Computed values

With DFT-r2SCAN, we obtain for Ag5Ga2Sn2 intermetallic [P-1, triclinic] an electron occupation of the 4d subshell per silver atom of 9.8, a silver 4d band centre (filled states only, Fermi level at zero) of -5.26 eV, an electron occupation of the 4s subshell per gallium atom of 1.4, a gallium 4s band centre (filled states only, Fermi level at zero) of -6.45 eV, an electron occupation of the 4p subshell per gallium atom of 2.4 and a gallium 4p band centre (filled states only, Fermi level at zero) of -3.67 eV. With DFT-r2SCAN, we obtain for Eu(OH)3 [P63/m, hexagonal] an electron occupation of the 1s subshell per hydrogen atom of 0.3 and a centre of gravity of the occupied H 1s states with respect to the top of the valence band of -5.45 eV. Calculations on Ca4Ag2AuIn intermetallic [R-3m, rhombohedral] with DFT-r2SCAN yield an electron occupation of the 5p subshell per indium atom of 3.5 and an indium 5p band centre (filled states only, Fermi level at zero) of -1.13 eV. Calculations on yttrium zinc arsenide (YZn3As3) [P63/mmc, hexagonal] with DFT-r2SCAN yield an electron occupation of the 4d subshell per yttrium atom of 2.0, an electron occupation of the 3d subshell per zinc atom of 10, a centre of gravity of the occupied Zn 3d states with respect to the top of the valence band of -7.61 eV, an electron occupation of the 4s subshell per arsenic atom of 1.7, a centre of gravity of the occupied As 4s states with respect to the top of the valence band of -11.43 eV and an electron occupation of the 4p subshell per arsenic atom of 4.5. Calculations on nickel platinum tantalum oxide (NiPtTaO6) [P42nm, tetragonal] with r2SCAN+U yield an electron occupation of the 3d subshell per nickel atom of 8.1, a nickel 3d band centre (filled states only, Fermi level at zero) of -2.89 eV, an electron occupation of the 5d subshell per platinum atom of 7.3, a platinum 5d band centre (filled states only, Fermi level at zero) of -4.38 eV, an electron occupation of the 5d subshell per tantalum atom of 2.3 and a tantalum 5d band centre (filled states only, Fermi level at zero) of -4.45 eV. With DFT-r2SCAN, we obtain for yttrium manganese carbide (Y3Mn2C6) [P63/m, hexagonal] an electron occupation of the 4d subshell per yttrium atom of 1.9, an yttrium 4d band centre (filled states only, Fermi level at zero) of -3.80 eV, an electron occupation of the 3d subshell per manganese atom of 5.7, a manganese 3d band centre (filled states only, Fermi level at zero) of -2.71 eV, an electron occupation of the 2p subshell per carbon atom of 3.2 and a carbon 2p band centre (filled states only, Fermi level at zero) of -5.29 eV. Calculations on rubidium lanthanum yttrium telluride (Rb3La2YTe6) [C2/m, monoclinic] with r2SCAN+rVV10 yield an electron occupation of the 5s subshell per tellurium atom of 1.7, a centre of gravity of the occupied Te 5s states with respect to the top of the valence band of -9.68 eV, an electron occupation of the 5p subshell per tellurium atom of 4.8 and a centre of gravity of the occupied Te 5p states with respect to the top of the valence band of -1.32 eV. With DFT-r2SCAN, we obtain for Pd9AuBi2 intermetallic [P4/mmm, tetragonal] an electron occupation of the 6p subshell per bismuth atom of 2.9 and a bismuth 6p band centre (filled states only, Fermi level at zero) of -4.48 eV. Calculations on YMgAu2 [Fm-3m] with DFT-r2SCAN yield an electron occupation of the 4d subshell per yttrium atom of 2.5, an yttrium 4d band centre (filled states only, Fermi level at zero) of -2.71 eV, an electron occupation of the 5d subshell per gold atom of 9.7 and a gold 5d band centre (filled states only, Fermi level at zero) of -4.91 eV. With DFT-r2SCAN, we obtain for calcium platinum arsenide (CaPt5As) [R-3, rhombohedral] an electron occupation of the 5d subshell per platinum atom of 9.0, a platinum 5d band centre (filled states only, Fermi level at zero) of -3.26 eV, an electron occupation of the 4s subshell per arsenic atom of 1.7, an arsenic 4s band centre (filled states only, Fermi level at zero) of -12.07 eV, an electron occupation of the 4p subshell per arsenic atom of 3.4 and an arsenic 4p band centre (filled states only, Fermi level at zero) of -5.10 eV. Calculations on barium indium protactinium oxide (Ba2InPaO6) [Fm-3m, cubic] with DFT-r2SCAN yield an electron occupation of the 5p subshell per barium atom of 5.9, a centre of gravity of the occupied Ba 5p states with respect to the top of the valence band of -11.37 eV, an electron occupation of the 5s subshell per indium atom of 0.6, a centre of gravity of the occupied In 5s states with respect to the top of the valence band of -4.87 eV, an electron occupation of the 5p subshell per indium atom of 0.8 and a centre of gravity of the occupied In 5p states with respect to the top of the valence band of -3.05 eV. Calculations on cesium calcium protactinium selenide (Cs3Ca2PaSe6) [C2/m, monoclinic] with r2SCAN+rVV10 yield an electron occupation of the 5p subshell per cesium atom of 6.0, a centre of gravity of the occupied Cs 5p states with respect to the top of the valence band of -7.93 eV, an electron occupation of the 6d subshell per protactinium atom of 2.8, an electron occupation of the 5f subshell per protactinium atom of 1.7, a centre of gravity of the occupied Pa 5f states with respect to the top of the valence band of -0.56 eV and an electron occupation of the 4p subshell per selenium atom of 5.0. With r2SCAN+rVV10, we obtain for scandium indium iodide (ScIn4I7) [C2/m, monoclinic] an electron occupation of the 3d subshell per scandium atom of 1.7, an electron occupation of the 5s subshell per indium atom of 1.9, a centre of gravity of the occupied In 5s states with respect to the top of the valence band of -3.14 eV, an electron occupation of the 5p subshell per indium atom of 1.0, an electron occupation of the 5p subshell per iodine atom of 5.3 and a centre of gravity of the occupied I 5p states with respect to the top of the valence band of -2.40 eV. With r2SCAN+rVV10, we obtain for barium silver telluride (Ba2Ag2Te3) [C2/m, monoclinic] an electron occupation of the 4d subshell per silver atom of 9.9, a centre of gravity of the occupied Ag 4d states with respect to the top of the valence band of -3.96 eV, an electron occupation of the 5p subshell per barium atom of 6.0, a centre of gravity of the occupied Ba 5p states with respect to the top of the valence band of -13.33 eV, an electron occupation of the 5s subshell per tellurium atom of 1.8 and a centre of gravity of the occupied Te 5s states with respect to the top of the valence band of -10.53 eV. With DFT-r2SCAN, we obtain for Ca4GeSb [P4/mmm, tetragonal] an electron occupation of the 4s subshell per germanium atom of 1.7, a germanium 4s band centre (filled states only, Fermi level at zero) of -8.29 eV, an electron occupation of the 4p subshell per germanium atom of 4.5, a germanium 4p band centre (filled states only, Fermi level at zero) of -1.91 eV, an electron occupation of the 5s subshell per antimony atom of 1.8 and an antimony 5s band centre (filled states only, Fermi level at zero) of -9.90 eV. Calculations on Co2ZrSn intermetallic [P63/mmc, hexagonal] with DFT-r2SCAN yield an electron occupation of the 3d subshell per cobalt atom of 7.8, a cobalt 3d band centre (filled states only, Fermi level at zero) of -2.29 eV, an electron occupation of the 4d subshell per zirconium atom of 3.2, a zirconium 4d band centre (filled states only, Fermi level at zero) of -2.29 eV, an electron occupation of the 5s subshell per tin atom of 1.4 and a tin 5s band centre (filled states only, Fermi level at zero) of -8.35 eV. With DFT-r2SCAN, we obtain for niobium iron phosphide (Nb4FeP) [P4/mcc, tetragonal] an electron occupation of the 4d subshell per niobium atom of 4.3, a niobium 4d band centre (filled states only, Fermi level at zero) of -2.14 eV, an electron occupation of the 3d subshell per iron atom of 6.7, an iron 3d band centre (filled states only, Fermi level at zero) of -2.41 eV, an electron occupation of the 3p subshell per phosphorus atom of 3.5 and a phosphorus 3p band centre (filled states only, Fermi level at zero) of -5.13 eV. Calculations on ScAg2 intermetallic [Cmcm, orthorhombic] with DFT-r2SCAN yield an electron occupation of the 3d subshell per scandium atom of 1.9, a scandium 3d band centre (filled states only, Fermi level at zero) of -1.94 eV, an electron occupation of the 4d subshell per silver atom of 9.8 and a silver 4d band centre (filled states only, Fermi level at zero) of -5.26 eV. Calculations on stannite Cu2HgSnSe4 [I-42m] with DFT-r2SCAN yield an electron occupation of the 5p subshell per tin atom of 2.0, an electron occupation of the 4p subshell per selenium atom of 4.7 and a selenium 4p band centre (filled states only, Fermi level at zero) of -3.66 eV. With r2SCAN+U, we obtain for VPO4·H2O [C2/c, monoclinic] an electron occupation of the 3d subshell per vanadium atom of 3.1, a centre of gravity of the occupied V 3d states with respect to the top of the valence band of -2.08 eV, an electron occupation of the 1s subshell per hydrogen atom of 0.4, a centre of gravity of the occupied H 1s states with respect to the top of the valence band of -8.94 eV, an electron occupation of the 3p subshell per phosphorus atom of 1.0 and a centre of gravity of the occupied P 3p states with respect to the top of the valence band of -6.37 eV. With DFT-r2SCAN, we obtain for Rb4U5O16Cl2 [P21/c] an electron occupation of the 2p subshell per oxygen atom of 4.5, a centre of gravity of the occupied O 2p states with respect to the top of the valence band of -2.55 eV, an electron occupation of the 3p subshell per chlorine atom of 5.5 and a centre of gravity of the occupied Cl 3p states with respect to the top of the valence band of -1.89 eV. Calculations on K2SrNi(NO2)6 [Fm-3] with r2SCAN+U yield an electron occupation of the 2p subshell per oxygen atom of 4.5 and a centre of gravity of the occupied O 2p states with respect to the top of the valence band of -4.38 eV. With r2SCAN+rVV10, we obtain for MnH2C6O4S [C2/c, monoclinic] an electron occupation of the 2p subshell per oxygen atom of 4.8, a centre of gravity of the occupied O 2p states with respect to the top of the valence band of -4.93 eV, an electron occupation of the 3p subshell per sulfur atom of 3.8 and a centre of gravity of the occupied S 3p states with respect to the top of the valence band of -4.73 eV. Calculations on potassium plutonium oxide (K5PuO5) [C2/c, monoclinic] with r2SCAN+U yield an electron occupation of the 2p subshell per oxygen atom of 4.9 and a centre of gravity of the occupied O 2p states with respect to the top of the valence band of -2.06 eV.